First-principles data

Calculations on Sc₃Mg₂Al intermetallic in P4/mmm, #123 with r²SCAN yield a spin-wave bandwidth of 183 meV.